Computed values

- cubic double perovskite CrAgCs2Br6: r2SCAN+U total spin moment 0.00 μB per formula unit
- PbCd5O2(OH)6F4 (P1): r2SCAN+rVV10 total spin moment 0.00 μB per formula unit
- Al3CoAg2 (P4/mmm, no. 123): PBEsol+SOC (remark: another spin order may be lower) total spin moment 0.64 μB per formula unit
- Cs2KMoF6 (Fm-3m): HSEsol total spin moment 3.0 μB per formula unit
- VZrSe4 (P4/mmm, no. 123): GGA-PBEsol (remark: another spin order may be lower) total spin moment 1.94 μB per formula unit
- VPbBO5 (P3121, no. 152): r2SCAN+rVV10 total spin moment 0.00 μB per formula unit
- Ir2Ce (Fd-3m, no. 227): r2SCAN+D3 total spin moment 0.32 μB per formula unit
- KBF4 (potassium fluoborate) (I41/a, no. 88): GGA-PBE total spin moment 0.00 μB per formula unit
- Au7Ti5 (C2/m, no. 12): PBEsol+SOC (remark: another spin order may be lower) total spin moment 1.10 μB per formula unit
- ReHf (Pm-3m, no. 221): GGA-PBEsol total spin moment 0.00 μB per formula unit
- LiOsMoO6 (P1): r²SCAN total spin moment 0.00 μB per formula unit
- Co2LaBaO6 (P4/nmm, no. 129): r²SCAN total spin moment 5.0 μB per formula unit